{"compound": "Al3B3N3SbP2", "space_group": "P31m", "method": "vdW-DF3-opt2", "unit cell volume [Å³]": 149.2, "number of formula units Z": 1}
{"compound": "SrMg2ZnSi", "space_group": "I4mm", "method": "DFT (r2SCAN)", "unit cell volume (10 atoms) [Å³]": 231.0}
{"compound": "Nb4Ru4CN3", "space_group": "Pmm2", "method": "r2SCAN+rVV10", "unit cell volume (12 atoms) [Å³]": 143.5, "volume per atom [Å³]": 11.95}
{"compound": "InGaNSb", "space_group": "R3m", "method": "PET-OMat-S (machine-learned potential)", "unit cell volume (hexagonal axes) [Å³]": 268.8, "number of formula units Z": 3, "volume per atom [Å³]": 22.40}